Calculated properties

compound	space group	theory	result
KGaAl2SnP4	#186	r²SCAN+rVV10	conventional cell volume (Z = 2) 413.1 Å³
MgLi2SiS2Se2	#42	PET-MAD-S 1.6 (machine-learned potential)	conventional cell volume (32 atoms) 691.5 Å³
ScIn(BO3)2	#148	r²SCAN	conventional cell volume (hexagonal axes) 307.5 Å³; number of atoms in the cell 30
Cu2CSe3	P-1	r²SCAN+rVV10	conventional cell volume 229.6 Å³; number of atoms in the cell 12